{"formula": "NaBaMgGaSe4", "sg": "I-4", "xc": "r²SCAN, for one domain at 0 K", "magnitude of d33 along [001] [pC/N]": 0.0}